Computed values

1. BaCuV2O7 (Pnma): r²SCAN+U highest zone-centre vibrational wavenumber excluding the longitudinal-optical (LO) shift 1071 cm-1, ratio of strongest-line to total infrared intensity (I_max/I_tot) 33 %, I_IR of the most intense line 2838 km/mol per formula unit, summed intensity of all IR-active modes per unit volume 54.70 km/mol per Å³